Calculated properties

Calculations on B2AsN in P-4m2 (at 4 GPa) with PBEsol (remark: without LO-TO splitting) yield a highest phonon wavenumber at q = 0 (without LO–TO splitting) of 850 1/cm.
Calculations on a SrTiO₃/LaGaO₃ heterostructure on a (001) LaGaO₃ substrate with a dielectric-dependent hybrid with spin–orbit coupling yield a hole barrier from the first layer into the second layer of 0.342 eV, a calculated bandgap of the first layer of 3.459 eV and a calculated bandgap of the second layer of 5.822 eV.
With r2SCAN+rVV10, we obtain for tetragonal Pd₄Pt₂Au₃Bi in P4mm a ΔEf of -0.11 eV per atom.
Calculations on EuRhIn in Pnma with r2SCAN yield a 5d orbital population per Eu atom (occupied states) of 1.7, a normalized first moment of the occupied Eu 5d projected density of states about EF of -2.49 eV, a 4f orbital population per Eu atom (occupied states) of 6.8, a normalized first moment of the occupied Eu 4f projected density of states about EF of -0.35 eV, a 4d orbital population per Rh atom (occupied states) of 8.5 and a normalized first moment of the occupied Rh 4d projected density of states about EF of -2.00 eV.
With r2SCAN+rVV10 with HSE06 band edges, we obtain for InN(0001)B on ZnAl₂S₄(111), fit 2 a hole barrier from the film into the substrate of 0.626 eV and an electron barrier from the substrate into the film of -2.10 eV.
With r2SCAN+U, we obtain for triclinic Fe₂Ti₃Sn(PO₄)₆ in P1 a ΔEf of -2.56 eV per atom.
With r2SCAN, we obtain for La3PbC in Pm-3m a superconducting gap Δ of 0.56 meV, a relative spread of the superconducting gap of 94 %, a superconducting London penetration depth of 88 nm, a ξ of 95 nm, an electronic heat capacity coefficient renormalised by electron-phonon coupling of 10 mJ/(K² mol of formula units) and a N(EF) for both spins of 0.49 per eV per atom.
With r2SCAN, we obtain for orthorhombic KCuPaS₃ in Cmcm a maximum sphere-projected spin moment of 0.93 μ_B.
With r2SCAN+rVV10, we obtain for monoclinic C₁₅H₁₀CdO₆ in P2/c an electric field gradient (EFG) Vzz at cadmium nuclei of -7.87 ×10²¹ V/m² and a Cd-site field-gradient asymmetry parameter of 0.48.
With r2SCAN, we obtain for CuSn2 in Fm-3m (on the lattice of IrSn2) (remark: doubtful) a N(E) within ~0.2 eV of EF of 0.431 states/eV per atom and an avg. Fermi velocity vF of 11.70 10⁵ m/s.
With r2SCAN with spin–orbit coupling, we obtain for electrons as charge carriers in antifluorite rubidium telluride in Fm3̄m a (PF/τ)_max (300 K) of 2.3 ×10¹⁰ W/(m K² s), a (PF/τ)_max (600 K) of 6.4 ×10¹⁰ W/(m K² s) and a (PF/τ)_max (900 K) of 12 ×10¹⁰ W/(m K² s).
With r2SCAN+rVV10, we obtain for tetragonal BaCu₂Te₂ in I4/mmm an electron density-of-states effective mass of 0.98 mₑ, a conduction band effective density of states Nc at 300 K of 2.4e+19 cm⁻³, an energy of the next conduction band above the lowest one of 1.45 eV, a hole effective mass of 0.44 mₑ, a hole DOS effective mass of 0.70 mₑ and an effective density of states in the valence band at 300 K of 1.5e+19 cm⁻³.
Calculations on a substitutional lanthanum impurity at the barium site in trigonal barium zinc niobate (Ba₃ZnNb₂O₉) in P3̄m1 (site 1a at 0 0 0) with DD-RSH-CAM (remark: further charges may be stable) yield a (+1/0) CTL above the VBM of 4.87 eV and a (+1/0) CTL below the CBM of 0.50 eV.
With PET-OMat-S (machine-learned potential), we obtain for La2NiFeSi4 in Amm2 a VRH shear modulus G of 60.12 GPa, a Young's modulus E in the Hill approximation of 148.6 GPa, a Poisson's ratio from the Hill-averaged bulk and shear moduli of 0.236, a longitudinal sound velocity vl (polycrystalline) of 5.487 km s⁻¹, a speed of sound (shear waves, polycrystal) of 3.227 km s⁻¹ and a Debye temperature (elastic) of 405.2 K.
With r2SCAN+rVV10, we obtain for monoclinic CaThBr₆ in C2/m a hole DOS effective mass of 4.4 mₑ, an effective density of states in the valence band at 300 K of 2.4e+20 cm⁻³ and a valence-band separation Ev1 − Ev2 of 0.06 eV.
With r2SCAN, we obtain for monoclinic Ta₂CuP in P2₁/m an unscreened plasma frequency of 2.68 eV, a root-mean-square Fermi velocity of 3.93 ×10⁵ m/s, a ρ0λ product of 29.9 ×10⁻¹⁶ Ω m², a minimum plasma energy ħω_p of 2.34 eV, a maximum Drude plasma frequency of 2.91 eV and a figure of merit ρλ along the optimal transport axis of 27.0 ×10⁻¹⁶ Ω m².